According to r2SCAN+rVV10, Al2PbSe2S2 (space group Cccm, no. 66) has an electron band mass of 0.61 m0.